First-principles data

The (100) surface of TiAu₂Zn (Fm3̄m, #225) (terminated by TiZn over 2 Au) was studied in r2SCAN, where its work function equals 3.91 eV.
Zr₂Rh₃In₂ (R3̄m, #166) was studied in r2SCAN, where its permittivity at 633 nm (ε1) equals 4.1 and its permittivity at 633 nm (ε2) equals 20.
Within r2SCAN, Ti₂NbP (Pnma, #62) is found to have a mean Bader charge (Ti) of 0.94 e, a mean Bader charge (Nb) of 0.18 e and a mean Bader charge (P) of -2.06 e.
Sc₅HfNi₆ (Immm, #71) was studied in r2SCAN, where its permittivity at 633 nm (ε1) equals 0.27 and its permittivity at 633 nm (ε2) equals 7.3.
Within r2SCAN, Mg₂RuSi (P6₃/mmc, #194) is found to have a plasma frequency of 5.25 eV, a rms Fermi velocity of 5.55 ×10⁵ m/s, a resistivity times mean free path of 11.4 ×10⁻¹⁶ Ω m², a lowest plasma frequency of 3.04 eV, a highest plasma frequency of 6.06 eV and a resistivity times mean free path along best axis of 9.58 ×10⁻¹⁶ Ω m².
EuCd₂ (Imma, #74) was studied in r2SCAN (remark: metallic, and in good metals electrons carry most of the heat), where its bulk over shear modulus equals 2.94, its longitudinal sound speed equals 2.77 km/s, its transverse sound speed equals 1.34 km/s, its mean sound speed equals 1.50 km/s, its Debye temperature equals 149 K and its minimum lattice thermal conductivity equals 0.33 W/(m K).
Cs₂Ge₂S₅ (C2/c, #15) (T = 300 K) was studied in r2SCAN+rVV10, where its lattice thermal conductivity (a) equals 0.41 W/(m K), its lattice thermal conductivity (b) equals 0.35 W/(m K) and its lattice thermal conductivity (c) equals 0.40 W/(m K).
rock-salt SnTe (Fm-3m) was studied in HSE06 (remark: doubtful: it includes the strain energy of another functional's geometry), where its formation energy equals -0.27 eV per atom. As measured, it has a formation enthalpy of -14.5 kcal/mol (298 K).
Within r2SCAN, BaMg₂F₆ (P4/mmm, #123) is found to have a mean on site force constant (Ba) of 141 N/m, a mean on site force constant (Mg) of 185 N/m and a mean on site force constant (F) of 102 N/m.
Within r2SCAN+D3(BJ), InGaSe2Te (Cm) is found to have a volume of 27.9 Å³ per atom.
Within r2SCAN+D3(BJ)-ATM, the (010) surface of RbAu2PSe4 (I222) (12.0 Å film) is found to have a surface energy of 0.20 J/m².
Within HSE06, MnGaAlSe4 (I-4) is found to have a calculated least direct gap of 3.14 eV.
Within r2SCAN, Mg₃Pd (P6₃/mmc, #194) is found to have a density of 3.84 g/cm³, an energy above competing phases of 26 meV/atom, a cohesive energy of 2.70 eV/atom and a states at Fermi level of 0.46 per eV per atom.
Pt₂MnIn (I4/mmm, #139) was studied in r2SCAN, where its electrons per atom (filled shells, In 5p) equals 2.5 and its band centre from the Fermi level (filled shells, In 5p) equals -4.34 eV.
pseudobrookite Fe₂TiO₅ was studied in Boltzmann equation in r2SCAN+U (remark: without scattering by spins), where its lattice thermal conductivity in r2SCAN+U at 300 K in the worst direction equals 8.12 W/(m K).
Within HSE06, CrSi₂ (I4/mmm, #139) is found to have a calculated band gap of 0.00 eV. In the lab, CrSi2 (P6222) shows a band gap of 0.3 eV (approximate value).
Within HSE06+D3(BJ), C2H3N (P21/c) (at 6 GPa) is found to have a calculated smallest direct gap of 7.648 eV and a hole mass (harmonic mean over directions) of 2.402 m_e.
Within HSE06, C11H17N3O3 (Pc) is found to have a calculated band gap of 4.22 eV.
Within r2SCAN, Hf4NbPd3 (P4/mmm) is found to have a states at the Fermi level of 0.98 per eV per atom.
Sr₂LaPaBi₄ (P2/m, #10) was studied in r2SCAN+rVV10, where its nearest neighbours (Pa–Bi) equals 3.11 Å, its nearest neighbours (La–Bi) equals 3.28 Å and its nearest neighbours (Sr–Bi) equals 3.34 Å.
SrSn₂ (P6₃mc, #186) was studied in r2SCAN, where its plasma frequency equals 1.18 eV, its rms Fermi velocity equals 4.95 ×10⁵ m/s, its resistivity times mean free path equals 191 ×10⁻¹⁶ Ω m², its lowest plasma frequency equals 1.00 eV, its highest plasma frequency equals 1.26 eV and its resistivity times mean free path along best axis equals 169 ×10⁻¹⁶ Ω m².
Within r2SCAN, Nb3Ni on amorphous HfO2 (remark: a learned potential made the glass; this method failed a lab check: effective work function on HfO₂) is found to have an effective work function of 3.801 eV.
IrTeS₂ (C2/m, #12) was studied in HSE06, where its density of states within about 0.4 eV of the Fermi level equals 0.230 states/eV per atom.
Pd₃Pt₂Sb₂ (C2/m, #12) was studied in r2SCAN, where its unscreened plasma energy of free electrons equals 4.93 eV, its least unscreened plasma energy over polarisations equals 3.98 eV, its lowest plasmon equals 13.98 eV, its plasmonic quality −ε1/ε2 at 633 nm equals 0.23, its sunlight absorbed by an opaque piece equals 39 % and its daylight through a 10 nm film equals 26 %.